DFT results

Formula	Space group	System	Functional	Remark	Result
La2Cu2O2TeS	P4mm	point defect Zr_{La}, site multiplicity 1, Wyckoff letter b, coordinates 0.5, 0.5, 0.27	r²SCAN with HSE06 band edges	further charges may be stable	emission FWHM at room temperature for hole capture in charge state 0 0.37 eV
Al4Sb3As	P-43m	As on Al's site	HSE06	-	emission FWHM at room temperature for electron capture in charge state +1 0.20 eV
Ca2ZrTiSi2O10	P-1	F on O's site, site 2i at 0.39 0.24 0.57	r²SCAN with HSE06 band edges	further charges may be stable	emission FWHM at room temperature for hole capture in charge state 0 0.74 eV
cubic perovskite strontium metasilicate	-	point defect Eu_{Sr}	r²SCAN with HSE06 band edges	-	emission FWHM at room temperature for hole capture in charge state 0 0.60 eV